Simulation summary

CuAl2-type Zr2Ni
functional: DFT-PBEsol
unit cell volume: 212.4 Å³
number of formula units Z: 4